PBEsol gives Cu5Ga [No. 65] a conventional cell volume (Z = 2) of 141.5 Å³.
revPBE+D3 gives RhSi (rhodium monosilicide) [No. 14] a unit cell volume of 100.7 Å³, a number of atoms in the cell of 8 and a volume per atom of 12.59 Å³.
r2SCAN+U predicts that orthorhombic CuTa2O6 [Pmmm] has a cell volume (36 atoms) of 425.5 Å³ and a volume per atom of 11.82 Å³.
PBEsol predicts that vulcanite cupric telluride [No. 59] has a unit cell volume of 88.04 Å³ and a number of formula units Z of 2.